* La2SnBr2 in R-3m: rVV10 cell volume per atom 35.9 Å³ per atom
* BaAgAs in P63/mmc: HSE calculated band gap 0.69 eV
* Sr₇Pd₄O₁₅ in Pc: r²SCAN energy above the convex hull 0.0 meV/atom, E_coh 4.74 eV per atom, theoretical density 5.80 g cm⁻³
* NdAuGe in P6₃mc, p-type carriers: r²SCAN+SOC (remark: The undoped crystal's own electrons and holes change the coefficient by 10 μV/K or more up to 10²⁰ per cm³ at 300 K, up to 10²¹ at 600 K and up to 10²¹ at 900 K, and the second set's often at heavier doping and lower temperature too. Those values, of which some even have their sign reversed, hang on the overlap, and on giving electrons and holes the same relaxation time. r2SCAN can close a real gap) Seebeck coefficient at 600 K and a carrier concentration of 1e+18 cm⁻³ -13 μV K⁻¹, Seebeck coefficient at 600 K and a carrier concentration of 1e+19 cm⁻³ -13 μV K⁻¹, Seebeck coefficient at 600 K and a carrier concentration of 1e+20 cm⁻³ -11 μV K⁻¹, Seebeck coefficient at 600 K and a carrier concentration of 1e+21 cm⁻³ 8 μV K⁻¹
* Ca₅Sn₂As₆ in Pbam, C atom occupying an As lattice site (C_As), 4g site at (0.13, 0.8, 0), under growth conditions most favorable to the defect: r²SCAN+rVV10 with HSE06 band edges E_form at the VBM (q = 0) 3.10 eV, E_form at the VBM (q = -1) 3.11 eV
* Hf2Co2Ag in P4/mbm: PET-OMat-S (machine-learned potential) cell volume per atom 16.1 Å³ per atom
* RaCaMgP₂ in Cmc2₁: r²SCAN+rVV10 m_e* 0.39 mₑ
* Sr3IrO6 in R-3: r²SCAN total magnetic moment per atom 0.00 μB per atom
* InAlAs (18.75% In)/GaAsSb (93.75% Sb) heterojunction on InP(001): HSE06+SOC barrier height for electrons going from the first layer to the second layer 0.124 eV, barrier height for holes going from the first layer to the second layer -1.19 eV, calculated band gap E_g of the first layer 1.75 eV, calculated band gap E_g of the second layer 0.688 eV
* Pb2CdSnS4 in R3m: PET-OMat-S (machine-learned potential) Hill-averaged shear modulus G_H 17.04 GPa, Hill-averaged Young's modulus 46.40 GPa, single-crystal elastic constant C11 74.02 GPa, single-crystal elastic constant C12 47.95 GPa, single-crystal elastic constant C13 44.11 GPa, single-crystal elastic constant C33 82.59 GPa
* Ba₂CrSe₃ in Pnma: r²SCAN+rVV10 calculated energy gap E_g in the insulating spin channel 2.75 eV
* Ti₄Ni₅Ga in P4/mmm: TPSS near-Fermi-level density of states (DOS, window half-width ≈ 0.2 eV) 1.214 states/eV per atom
* BaAgBr₆ in R3̄m: GGA-PBEsol cell volume per atom 30.3 Å³ per atom
* Cs₂P₃(001) on a hexagonal GaN(101̄0) substrate: r²SCAN+rVV10 interfacial work of separation 0.29 J/m², shortest film–substrate distance 3.10 Å, interface dipole (ID) -1.89 eV
* AlCl2Br in C2/m: PET-OMAD-S+D3(BJ) (machine-learned potential) cell volume per atom 27.6 Å³ per atom
* YTe₃ in Cmcm: r²SCAN0 ΔH_f -1.11 eV per atom